Q: What does r²SCAN+rVV10 give for (H3O)Nd(SO4)2 (P21/c)?
A: The constant-volume heat capacity at 50 K is 39 J/(mol K), the constant-volume heat capacity at 100 K is 98 J/(mol K), the constant-volume heat capacity at 200 K is 170 J/(mol K), the constant-volume heat capacity at 298 K is 216 J/(mol K), the constant-volume heat capacity at 600 K is 291 J/(mol K) and the constant-volume heat capacity at 1000 K is 328 J/(mol K).

Q: What does r²SCAN+U give for MgCoCr<sub>4</sub>O<sub>8</sub> (F-43m, no. 216)?
A: The constant-volume heat capacity at 50 K is 15 J/(mol K), the constant-volume heat capacity at 100 K is 67 J/(mol K), the constant-volume heat capacity at 200 K is 181 J/(mol K), the constant-volume heat capacity at 298 K is 249 J/(mol K), the constant-volume heat capacity at 600 K is 319 J/(mol K) and the constant-volume heat capacity at 1000 K is 337 J/(mol K).

Task: estimate the DFT-r2SCAN result for Ca<sub>3</sub>ZnON<sub>2</sub> (P4/mmm, no. 123).
Answer: constant-volume heat capacity at 50 K 19.6 J/(mol K), constant-volume heat capacity at 100 K 66.5 J/(mol K), constant-volume heat capacity at 200 K 122.5 J/(mol K), constant-volume heat capacity at 298 K 145.6 J/(mol K), constant-volume heat capacity at 600 K 165.9 J/(mol K) and constant-volume heat capacity at 1000 K 171.5 J/(mol K)

Task: estimate the DFT-r2SCAN result for TaNbO<sub>5</sub> (Cc, no. 9).
Answer: constant-volume heat capacity at 50 K 22.4 J/(mol K), constant-volume heat capacity at 100 K 56.7 J/(mol K), constant-volume heat capacity at 200 K 105.0 J/(mol K), constant-volume heat capacity at 298 K 130.9 J/(mol K), constant-volume heat capacity at 600 K 159.6 J/(mol K) and constant-volume heat capacity at 1000 K 168.7 J/(mol K)

Q: What does DFT-r2SCAN give for Na<sub>3</sub>Mg<sub>2</sub>P<sub>5</sub>O<sub>16</sub> (P2/c, no. 13)?
A: The constant-volume heat capacity at 50 K is 62 J/(mol K), the constant-volume heat capacity at 100 K is 177 J/(mol K), the constant-volume heat capacity at 200 K is 333 J/(mol K), the constant-volume heat capacity at 298 K is 426 J/(mol K), the constant-volume heat capacity at 600 K is 559 J/(mol K) and the constant-volume heat capacity at 1000 K is 611 J/(mol K).

Q: What does DFT-r2SCAN give for 3C-BaRuO<sub>3</sub>?
A: The constant-volume heat capacity at 50 K is 17.5 J/(mol K), the constant-volume heat capacity at 100 K is 50.5 J/(mol K), the constant-volume heat capacity at 200 K is 89.0 J/(mol K), the constant-volume heat capacity at 298 K is 105.0 J/(mol K), the constant-volume heat capacity at 600 K is 119.0 J/(mol K) and the constant-volume heat capacity at 1000 K is 122.5 J/(mol K).

Q: What does r²SCAN+U give for MnSc2O4 (Fd-3m)?
A: The constant-volume heat capacity at 50 K is 12.6 J/(mol K), the constant-volume heat capacity at 100 K is 45.5 J/(mol K), the constant-volume heat capacity at 200 K is 105.0 J/(mol K), the constant-volume heat capacity at 298 K is 135.1 J/(mol K), the constant-volume heat capacity at 600 K is 163.1 J/(mol K) and the constant-volume heat capacity at 1000 K is 170.1 J/(mol K).

Q: What does DFT-r2SCAN give for beta-Li<sub>3</sub>TaO<sub>4</sub>?
A: The constant-volume heat capacity at 50 K is 13.6 J/(mol K), the constant-volume heat capacity at 100 K is 49.6 J/(mol K), the constant-volume heat capacity at 200 K is 115.2 J/(mol K), the constant-volume heat capacity at 298 K is 149.6 J/(mol K), the constant-volume heat capacity at 600 K is 184.0 J/(mol K) and the constant-volume heat capacity at 1000 K is 193.6 J/(mol K).

Q: What does DFT-r2SCAN give for Mn<sub>2</sub>CrSe<sub>3</sub>S (Cm, no. 8)?
A: The constant-volume heat capacity at 50 K is 49.7 J/(mol K), the constant-volume heat capacity at 100 K is 109.9 J/(mol K), the constant-volume heat capacity at 200 K is 152.6 J/(mol K), the constant-volume heat capacity at 298 K is 163.8 J/(mol K), the constant-volume heat capacity at 600 K is 172.2 J/(mol K) and the constant-volume heat capacity at 1000 K is 173.6 J/(mol K).

Task: estimate the DFT-r2SCAN result for KNaSi<sub>2</sub>O<sub>5</sub> (P2<sub>1</sub>/c, no. 14).
Answer: constant-volume heat capacity at 50 K 29.7 J/(mol K), constant-volume heat capacity at 100 K 72.0 J/(mol K), constant-volume heat capacity at 200 K 124.2 J/(mol K), constant-volume heat capacity at 298 K 154.8 J/(mol K), constant-volume heat capacity at 600 K 197.1 J/(mol K) and constant-volume heat capacity at 1000 K 213.3 J/(mol K)

Task: estimate the DFT-r2SCAN result for VS (P6<sub>3</sub>/mmc, no. 194).
Answer: constant-volume heat capacity at 50 K 5.8 J/(mol K), constant-volume heat capacity at 100 K 21.2 J/(mol K), constant-volume heat capacity at 200 K 38.4 J/(mol K), constant-volume heat capacity at 298 K 44.2 J/(mol K), constant-volume heat capacity at 600 K 48.4 J/(mol K) and constant-volume heat capacity at 1000 K 49.4 J/(mol K)

Q: What does DFT-r2SCAN give for Ca5Zr3F22 (P21212)?
A: The constant-volume heat capacity at 50 K is 93 J/(mol K), the constant-volume heat capacity at 100 K is 285 J/(mol K), the constant-volume heat capacity at 200 K is 531 J/(mol K), the constant-volume heat capacity at 298 K is 633 J/(mol K), the constant-volume heat capacity at 600 K is 717 J/(mol K) and the constant-volume heat capacity at 1000 K is 735 J/(mol K).

Q: What does DFT-r2SCAN give for KCuSe (P6<sub>3</sub>/mmc, no. 194)?
A: The constant-volume heat capacity at 50 K is 30.9 J/(mol K), the constant-volume heat capacity at 100 K is 56.4 J/(mol K), the constant-volume heat capacity at 200 K is 69.3 J/(mol K), the constant-volume heat capacity at 298 K is 72.3 J/(mol K), the constant-volume heat capacity at 600 K is 74.1 J/(mol K) and the constant-volume heat capacity at 1000 K is 74.7 J/(mol K).

Task: estimate the DFT-r2SCAN result for Ca<sub>2</sub>La<sub>3</sub>Sb<sub>3</sub>O<sub>14</sub> (R-3m, no. 166).
Answer: constant-volume heat capacity at 50 K 66 J/(mol K), constant-volume heat capacity at 100 K 180 J/(mol K), constant-volume heat capacity at 200 K 348 J/(mol K), constant-volume heat capacity at 298 K 431 J/(mol K), constant-volume heat capacity at 600 K 513 J/(mol K) and constant-volume heat capacity at 1000 K 535 J/(mol K)

Task: estimate the r²SCAN+rVV10 result for SrCaMgSbAs (Cmc2<sub>1</sub>, no. 36).
Answer: constant-volume heat capacity at 50 K 44.5 J/(mol K), constant-volume heat capacity at 100 K 86.0 J/(mol K), constant-volume heat capacity at 200 K 112.0 J/(mol K), constant-volume heat capacity at 298 K 118.5 J/(mol K), constant-volume heat capacity at 600 K 123.0 J/(mol K) and constant-volume heat capacity at 1000 K 124.0 J/(mol K)

Q: What does DFT-r2SCAN give for Cu<sub>2</sub>PdO<sub>4</sub> (P-1, no. 2)?
A: The constant-volume heat capacity at 50 K is 16.8 J/(mol K), the constant-volume heat capacity at 100 K is 51.8 J/(mol K), the constant-volume heat capacity at 200 K is 107.8 J/(mol K), the constant-volume heat capacity at 298 K is 136.5 J/(mol K), the constant-volume heat capacity at 600 K is 163.1 J/(mol K) and the constant-volume heat capacity at 1000 K is 170.1 J/(mol K).